First-principles data

| formula | symmetry | functional | result |
|---|---|---|---|
| trigonal SnPtS$_{2}$Te$_{2}$ | P3m1 | r2SCAN+D3(BJ) | unit cell volume 151.6 Å³; number of atoms in the cell 6; volume per atom 25.27 Å³ |
| Sr3Pt2Zn | Pnma | GGA-PBEsol | unit cell volume 644.4 Å³; number of atoms in the cell 24; volume per atom 26.85 Å³ |
| hexagonal MgHfSi | P6$_{3}$/mmc | WC | conventional cell volume (6 atoms) 105.3 Å³; volume per atom 17.55 Å³ |
| monoclinic Ba$_{2}$BiTaO$_{6}$ | C2/m | CHGNet 0.3.0 (machine-learned potential) | unit cell volume (20 atoms) 325.7 Å³ |
| tetragonal BaEuO$_{2}$ | P4/nmm | r²SCAN | cell volume (Z = 2) 150.1 Å³ |
| orthorhombic Sc$_{3}$Zr | Pmm2 | GGA-PBEsol | cell volume V (Z = 1) 92.48 Å³; volume per atom 23.12 Å³ |
| tetragonal CaAcOs$_{2}$N$_{4}$ | I4/mmm | r²SCAN | cell volume V (16 atoms) 231.4 Å³ |
| wolframite-type ScTaO4 | P2/c | GGA-PBEsol | unit cell volume (Z = 2) 138.6 Å³ |
| tetragonal NbMo$_{2}$ | P4/nmm | GGA-PBEsol | volume of the unit cell (6 atoms) 96.06 Å³ |
| cubic LaAu$_{2}$Sn | Fm$\bar{3}$m | MACE-MPA-0 (machine-learned potential) | cell volume 384.5 Å³; number of formula units Z 4; volume per atom 24.03 Å³ |
| tetragonal LiAlP$_{2}$ | P$\bar{4}$2$_{1}$m | r2SCANh | volume of the unit cell 148.0 Å³; number of formula units Z 2 |
| Sr4O3F2 | R-3m | r²SCAN | cell volume (hexagonal axes, Z = 3) 455.2 Å³ |